Simulation summary

In the lab, Ta2Co (I4/mcm) shows a band gap of 0 eV (C16, a metal, no gap). When Ta2Co in I4/mcm is calculated with GGA-PBEsol, the theoretical E_g is 0.00 eV.
We ran r²SCAN+U on the lithium chromium niobium oxide Li4CrNbO6 in C2 and found that its distance between the nearest chromium and oxygen atoms is 1.99 Å, its distance between the nearest niobium and oxygen atoms is 1.99 Å and its distance between the nearest lithium and oxygen atoms is 2.05 Å.
When La2Pd2O5 in P42/m (+3% shear strain between [001] and [110]) is calculated with GGA-PBEsol, the lowest q = 0 optical phonon frequency ν_opt (minus sign if imaginary) is 95.94 cm^-1, the mean high-frequency relative permittivity is 7.490 and the long-wavelength index of refraction (isotropic average) is 2.737.
When the Mg-Pt-Au compound Mg2Pt9Au in P4/mmm is calculated with r2SCAN meta-GGA, the volume per atom is 15.4 Å3/atom.